Q: What does HSE06 hybrid DFT give for K3PaNb2O9 in No. 164?
A: The theoretical band gap is 3.66 eV.